DFT results

LiCo2Si [Fm-3m] (on the lattice of LiRh2Si) was studied in HSE06 (remark: doubtful), where its lowest ω_opt(Γ) (< 0 if imaginary) equals 159.5 cm^-1.

Hf2ZrGa3 [Cmmm] was studied in PBEsol, where its lowest ω_opt(Γ) (< 0 if imaginary) equals 111.2 cm^-1.

GaAsO3 [R3m] was studied in SevenNet-0+D3(BJ) (machine-learned potential), where its lowest ω_opt(Γ) (< 0 if imaginary) equals 148.1 cm^-1.

Within r2SCAN+D3(BJ), W3MoS3Se5 [P3m1] (ε_biax = -2% in the (0001) plane) is found to have a lowest ω_opt(Γ) (< 0 if imaginary) of 17.11 cm^-1.

K2ZnPbO4 [P2/m] (using the K2CdPbO4 cell parameters) was studied in PBEsol, where its lowest ω_opt(Γ) (< 0 if imaginary) equals 49.71 cm^-1.

Within PET-MAD-S 1.6 (machine-learned potential), stannite Cu2HgSnTe4 (ε_biax = +0.75% in the (001) plane) is found to have a lowest ω_opt(Γ) (< 0 if imaginary) of 40.71 cm^-1.

Within MACE-MPA-0 (machine-learned potential), YPd2Sn [Fm-3m] is found to have a lowest ω_opt(Γ) (< 0 if imaginary) of 65.40 cm^-1.

TaSnSe2 [P-6m2] (-1.5% [1-100] uniaxial strain) was studied in HSE06, where its lowest ω_opt(Γ) (< 0 if imaginary) equals 32.10 cm^-1.

Within EAM (force field), TiCo5 [P-62m] is found to have a lowest ω_opt(Γ) (< 0 if imaginary) of 135.7 cm^-1.

ordered SrSe0.25Te0.75 [Cmmm] (using the Ba4SeTe3 cell parameters) was studied in HSE06, where its lowest ω_opt(Γ) (< 0 if imaginary) equals 46.28 cm^-1.

Within MACE-MPA-0+D3(BJ) (machine-learned potential), CuH4WNS4 [I-4] is found to have a lowest ω_opt(Γ) (< 0 if imaginary) of -193.2 cm^-1.

Sr2NbO4 [I4/mmm] (uniaxial strain ∥ [110]: +2%, transverse dimensions constant) was studied in HSE06, where its lowest ω_opt(Γ) (< 0 if imaginary) equals 75.34 cm^-1.

TiPtAuLi [I-4m2] (on the lattice of TiPtAuCu) was studied in r2SCAN, where its lowest ω_opt(Γ) (< 0 if imaginary) equals 78.10 cm^-1, its ab-plane electron-phonon resistivity at 300 K equals 24.23 μΩ cm, its 300 K lattice-scattering resistivity along c equals 63.35 μΩ cm, its λ_ep equals 0.158 and its electron mean free path (EMFP) at 300 K equals 16.67 nm.

Within HSE06, Ge4Si3C [P3m1] is found to have a lowest ω_opt(Γ) (< 0 if imaginary) of 67.13 cm^-1.

Measurements on La2S3 (γ, Th3P4-defect structure, I-43d) find an electronic permittivity of 7 and a refractive index of 2.8 (at 550 nm). Within r2SCAN, lanthanum(III) sulfide [Fddd] is found to have a lowest ω_opt(Γ) (< 0 if imaginary) of 31.64 cm^-1, a ⟨ε_∞⟩ of 4.933 and a long-wavelength index of refraction (isotropic average) of 2.221.

Within PET-OMat-S (machine-learned potential), Cu3InSb2 [I4/mmm] is found to have a lowest ω_opt(Γ) (< 0 if imaginary) of -52.43 cm^-1.

Within MACE-MPA-0 (machine-learned potential), CdIr2Sn2 [P-3m1] is found to have a lowest ω_opt(Γ) (< 0 if imaginary) of 74.40 cm^-1.

In3AlN3Sb [Cm] was studied in HSE06, where its lowest ω_opt(Γ) (< 0 if imaginary) equals 77.75 cm^-1.

Within rVV10, Hf2PtSe3STe2 [Cm] (ε_biax = +1% in the (001) plane) is found to have a lowest ω_opt(Γ) (< 0 if imaginary) of 37.42 cm^-1.

ordered IrGa0.75Al0.25 [P4/mmm] was studied in PBEsol, where its lowest ω_opt(Γ) (< 0 if imaginary) equals 56.50 cm^-1.

Within r2SCAN+D3(BJ), CeOHI [R-3m] is found to have a lowest ω_opt(Γ) (< 0 if imaginary) of 48.31 cm^-1.

zinc-blende GaAs [F-43m] (+6.75% shear strain between [001] and [110]) was studied in HSE06, where its lowest ω_opt(Γ) (< 0 if imaginary) equals 256.6 cm^-1.

K2YO6Cl [Fm-3m] was studied in r2SCAN+D3(BJ)-ATM, where its lowest ω_opt(Γ) (< 0 if imaginary) equals 172.9 cm^-1, its ⟨ε_∞⟩ equals 3.837, its long-wavelength index of refraction (isotropic average) equals 1.959 and its birefringence Δn (n_e − n_o) equals 0.000.

Within HSE06, InAl4N2As3 [I-4m2] is found to have a lowest ω_opt(Γ) (< 0 if imaginary) of 49.93 cm^-1.

Within MACE-MPA-0 (machine-learned potential), ZrMoN [P4/nmm] (at 4 gigapascals) is found to have a lowest ω_opt(Γ) (< 0 if imaginary) of 128.3 cm^-1.

Eu4Sb2O [I4/mmm] was studied in MACE-MPA-0 (machine-learned potential), where its lowest ω_opt(Γ) (< 0 if imaginary) equals 27.88 cm^-1.

Within rev-vdW-DF2, L11 PtCu [R-3m] (at 9 gigapascals) is found to have a lowest ω_opt(Γ) (< 0 if imaginary) of 119.0 cm^-1.

Within SevenNet-0 (machine-learned potential), K2VFCl4 [P4/mmm] is found to have a lowest ω_opt(Γ) (< 0 if imaginary) of -117.7 cm^-1.

Within r2SCAN, MgZn3S3Te [P3m1] is found to have a lowest ω_opt(Γ) (< 0 if imaginary) of 36.96 cm^-1, a lattice thermal conductivity (κ_xx + κ_yy + κ_zz)/3 at 300 K of 7.262 W/mK, a phonon thermal conductivity κ_ph in the plane normal to c at 300 K of 8.180 W/mK, a lattice thermal conductivity parallel to c (300 K) of 5.426 W/mK and an orientation-averaged phonon thermal conductivity at 300 K for isotopically pure material of 7.541 W/mK.

Within SevenNet-0 (machine-learned potential), Zn2WMoN4 [P-6m2] is found to have a lowest ω_opt(Γ) (< 0 if imaginary) of 69.54 cm^-1.

Within HSE06+D3(BJ), HfSnSe2Te2 [P-3m1] (-1.2% uniaxial strain along [0001]) is found to have a lowest ω_opt(Γ) (< 0 if imaginary) of 31.60 cm^-1.

Within r2SCAN, MgHg3Te4 [P-4m2] is found to have a lowest ω_opt(Γ) (< 0 if imaginary) of 16.66 cm^-1.